compound  symmetry  method  calculated E_g [eV]
tetragonal MgRu2Sn  P4/mmm, no. 123  hybrid DFT (HSE06)  0.0